Calculated properties

* Sn<sub>2</sub>CuNiY (I-4m2, No. 119): DFT-r2SCAN V<sub>zz</sub> at the Y nucleus 0.63 ×10²¹ V/m², EFG asymmetry parameter η at the Y site 0.00, V<sub>zz</sub> at the Ni nucleus 0.31 ×10²¹ V/m², EFG asymmetry parameter η at the Ni site 0.00, Ni quadrupolar coupling magnitude 1.20 MHz, highest nuclear quadrupole resonance frequency of nickel 0.598 MHz
* Ta<sub>6</sub>Si<sub>2</sub>O<sub>11</sub> (P-3m1, No. 164): DFT-r2SCAN ρ<sub>calc</sub> 10.12 g/cm^3, energy above the lowest-energy combination of other phases 129 meV atom⁻¹, energy of cohesion 7.16 eV per atom
* CmSF (P4/nmm, No. 129): DFT-r2SCAN total magnetization 0.00 μB per formula unit
* Ti<sub>7</sub>Te (Fm-3m, No. 225): DFT (LDA) DOS within ~0.2 eV of E<sub>F</sub> 1.393 states/eV per atom
* HgSb<sub>2</sub>F<sub>12</sub> (P-1, No. 2): r²SCAN+rVV10 shifted to the HSE06 gap photon energy at which the direct absorption coefficient reaches 1 μm⁻¹ 5.63 eV, calculated absorption onset relative to the band gap 0.39 eV, photon energy at which the direct absorption coefficient reaches 10 μm⁻¹ 6.50 eV, absorption coefficient at 589 nm from direct transitions 0.00 per μm, photovoltaic efficiency limit of a 0.5 μm film from direct optical transitions 0.0 %
* MoNbSe<sub>2</sub>Te<sub>2</sub> (Cm, No. 8): DFT (LDA) calculated band gap 0.00 eV
* Ge<sub>8</sub>S<sub>3</sub>Se<sub>4</sub>Te (Pm, No. 6), neutral germanium vacancy (V<sub>Ge</sub>) (site 4 of 8), 32-atom supercell, referenced to the pure elements: PET-OMAD-S (machine-learned potential) (remark: doubtful: it includes the strain energy of another functional's geometry) energy of formation 1.02 eV
* VCa<sub>6</sub>O<sub>8</sub> (I4/mmm, No. 139): r²SCAN+U shifted to the HSE06 gap zero-frequency electronic refractive index 1.85, optical dielectric constant 3.44, real refractive index (589 nm) 1.89, V<sub>d</sub> 28, photon energy at which the direct absorption coefficient reaches 1 μm⁻¹ 3.01 eV, calculated absorption onset relative to the band gap 0.28 eV